CaFeC in No. 129 by PBEsol → unit cell volume 93.54 Å³, number of formula units Z 2, volume per atom 15.59 Å³
MnFe2Co4Pt2 in No. 156 by PBEsol → unit cell volume (Z = 1) 108.5 Å³